Simulation summary

Ti4InC2S [P-6m2]
functional: r2SCAN
DOS(EF): 0.26 per eV per atom

ordered YIn0.25Ga0.75 [Pmm2]
functional: r2SCAN
DOS(EF): 0.55 per eV per atom

YTiSi3 [P63/mmc]
functional: r2SCAN
DOS(EF): 0.25 per eV per atom

Ca8Ag2Ga [Cm]
functional: r2SCAN
DOS(EF): 0.59 per eV per atom